r2SCAN+rVV10 predicts that amorphous (Al2O3)0.549(Y2O3)0.133(ZrO2)0.23(La2O3)0.088 (remark: a learned potential made the glass; this method failed its lab check; its conductivities tend to be low) has a k_AF (T = 100 K) of 0.447 W/m·K, a k_AF (T = 150 K) of 0.646 W/m·K, a k_AF (T = 200 K) of 0.792 W/m·K, a k_AF (T = 250 K) of 0.898 W/m·K, a k_AF (T = 400 K) of 1.08 W/m·K and a k_AF (T = 500 K) of 1.13 W/m·K.
vdW-DF3-opt2 gives Cu2 K1 Sb1 (space group P-3m1) a sliding energy barrier of 0.30 meV/Å² and a sliding barrier ΔE_slide (larger value if there are two inequivalent gaps) of 0.30 meV/Å².
r2SCAN+rVV10 predicts that Cd1 Ge1 Hg1 Se4 (space group I-4) has a hole eff. mass (ab plane) of 0.68 mₑ and a m*_h,∥c of 0.72 mₑ.
r2SCAN+rVV10 predicts that a WN (10-10)/Ho (10-10) stack has an interfacial work of separation of 3.51 J m⁻², a shortest interatomic distance across the interface of 2.16 Å and a contact potential difference Φ(WN) − Φ(Ho) of 1.59 eV.
HSE06+SOC gives electrons in the conduction band of Ba2 F18 Zn7 (space group P-1) a peak relaxation-time-normalized power factor at 300 K of 2.9 ×10¹⁰ W/(m K² s), a peak relaxation-time-normalized power factor at 600 K of 8.1 ×10¹⁰ W/(m K² s) and a peak relaxation-time-normalized power factor at 900 K of 15 ×10¹⁰ W/(m K² s).
DFT-HSE06 predicts that Tb on Mg's site in beta-MgMoO4 (space group C2/m) (site 4i at 0.2 0 0.36) (remark: further charges may be stable; 4f levels left out) has a (+/0) thermodynamic transition level above the valence band edge of 4.38 eV and a (+/0) thermodynamic transition level below the conduction band edge of 0.82 eV.
DFT-HSE06 gives F6 Ir1 K1 Rb1 (space group P312) a calculated electronic band gap of 2.26 eV.
DFT-r2SCAN gives LaPdPb (space group P-62m) an average volume per atom of 25.0 Å³/atom.
r2SCAN+SOC predicts that Na at the Ca position (Na_Ca) in Ca1 Ni1 Ru1 Si2 (space group I-4m2) (on 1 of 5 sublattice sites) (remark: doubtful: it includes the strain energy of another functional's geometry) has a substitutional energy of 1.71 eV.
r2SCAN+rVV10 predicts that a SrTiO3 (110)/AlInP2 (100) [zincblende (110)] stack has an interfacial work of separation of 1.74 J m⁻², a shortest interatomic distance across the interface of 1.82 Å and an interface dipole barrier of -2.13 eV.
DFT-r2SCAN predicts that Ag1 O2 Pt1 (space group P2/m) (at T = 300 K) has a median v_g (heat carriers, lowest-κ direction) of 1.2 km s⁻¹ and a median heat-carrier lifetime in the least thermally conductive direction of 5.4 ps.
DFT-r2SCAN gives Ga3 Nb2 Pd1 (space group P6_3/mmc) a DOS(E_F) of 0.27 per eV per atom.